When ZrPt9Ga2 (space group P4/mmm) is calculated with r²SCAN, the absorption of a small sphere in water (400 to 700 nm) is 8.5 μm²/μm³ and the absorption of a small sphere in water (700 to 1350 nm) is 3.2 μm²/μm³. We ran r²SCAN on MoGaGe (space group P3_212) and found that its absorption of a small sphere in water (400 to 700 nm) is 7.7 μm²/μm³ and its absorption of a small sphere in water (700 to 1350 nm) is 3.2 μm²/μm³. When RuAgZn2 (space group P4/mmm) is calculated with r²SCAN, the absorption of a small sphere in water (400 to 700 nm) is 15 μm²/μm³ and the absorption of a small sphere in water (700 to 1350 nm) is 5.0 μm²/μm³. When PtAgAu (space group P3m1) is calculated with r²SCAN, the absorption of a small sphere in water (400 to 700 nm) is 22 μm²/μm³ and the absorption of a small sphere in water (700 to 1350 nm) is 4.0 μm²/μm³. When Y2Rh4ZnGa3 (space group P-4m2) is calculated with r²SCAN, the absorption of a small sphere in water (400 to 700 nm) is 18 μm²/μm³ and the absorption of a small sphere in water (700 to 1350 nm) is 4.8 μm²/μm³. We ran r²SCAN on ZrNb2 (space group P6_3/mmc) and found that its absorption of a small sphere in water (400 to 700 nm) is 9.9 μm²/μm³ and its absorption of a small sphere in water (700 to 1350 nm) is 3.5 μm²/μm³. When BaCa2Zn (space group P4mm) is calculated with r²SCAN, the absorption of a small sphere in water (400 to 700 nm) is 47 μm²/μm³ and the absorption of a small sphere in water (700 to 1350 nm) is 5.9 μm²/μm³. When La2Cu5Al5 (space group Pmmm) is calculated with r²SCAN, the absorption of a small sphere in water (400 to 700 nm) is 14 μm²/μm³ and the absorption of a small sphere in water (700 to 1350 nm) is 5.1 μm²/μm³. When NbMo5 (space group Cmmm) is calculated with r²SCAN, the absorption of a small sphere in water (400 to 700 nm) is 9.6 μm²/μm³ and the absorption of a small sphere in water (700 to 1350 nm) is 3.9 μm²/μm³. We ran r²SCAN on Sc5Pd6Ag (space group Immm) and found that its absorption of a small sphere in water (400 to 700 nm) is 27 μm²/μm³ and its absorption of a small sphere in water (700 to 1350 nm) is 5.8 μm²/μm³. We ran r²SCAN on BaPdSn (space group P2_1/c) and found that its absorption of a small sphere in water (400 to 700 nm) is 23 μm²/μm³ and its absorption of a small sphere in water (700 to 1350 nm) is 5.9 μm²/μm³. We ran r²SCAN on Y10Sn4C3 (space group I4/mmm) and found that its absorption of a small sphere in water (400 to 700 nm) is 15 μm²/μm³ and its absorption of a small sphere in water (700 to 1350 nm) is 4.8 μm²/μm³. When MnCo2PtN (space group P4/mmm) is calculated with r²SCAN, the absorption of a small sphere in water (400 to 700 nm) is 13 μm²/μm³ and the absorption of a small sphere in water (700 to 1350 nm) is 4.8 μm²/μm³. When MgNi2Ge (space group Cmcm) is calculated with r²SCAN, the absorption of a small sphere in water (400 to 700 nm) is 18 μm²/μm³ and the absorption of a small sphere in water (700 to 1350 nm) is 5.5 μm²/μm³. When LaMg4Ga2 (space group P4_2/mnm) is calculated with r²SCAN, the absorption of a small sphere in water (400 to 700 nm) is 16 μm²/μm³ and the absorption of a small sphere in water (700 to 1350 nm) is 4.0 μm²/μm³. We ran r²SCAN on Co3Al (space group Fm-3m) and found that its absorption of a small sphere in water (400 to 700 nm) is 21 μm²/μm³ and its absorption of a small sphere in water (700 to 1350 nm) is 4.3 μm²/μm³.